* Nb₂CN (#166): r²SCAN volume of the conventional unit cell (hexagonal axes, 12 atoms) 133.0 Å³
* HfZrGa2 (I41md): PBEsol unit cell volume 294.6 Å³, number of formula units Z 4